We ran DFT (r2SCAN) on V₂GeC MAX phase and found that its magnetic moment is 0.00 μB per formula unit.
We ran DFT (r2SCAN) on cubic AgPF₆ (space group #225) and found that its net magnetic moment is 0.00 μB per formula unit.
We ran r²SCAN+rVV10 on cubic CsBaSr₂ (space group #225) and found that its magnetic moment is 0.00 μB/formula unit.
When rhombohedral Y₂InSe (space group #166) is calculated with r²SCAN+rVV10, the total magnetic moment per formula unit is 0.00 μB.
When hexagonal CrSe (space group #194) is calculated with DFT-PBEsol (remark: not the ground state), the magnetic moment is 3.25 μB per formula unit.
We ran rev-vdW-DF2 on Rh2Co3Ni (space group P3m1) (remark: another spin order may be lower) and found that its total spin moment is 6.04 μB per formula unit.
When hexagonal Pt₁₃Ag₃ (space group #187) is calculated with DFT (r2SCAN), the total spin moment is 0.00 μB per formula unit.
We ran r²SCAN+U on monoclinic YCoO₃ (space group #11) and found that its total moment μ_tot is 0.00 μB per formula unit.